Calculated properties

[DFT-HSE06] Mn2Sn3O8 (P63mc): volume of the unit cell (Z = 2) = 331.8 Å³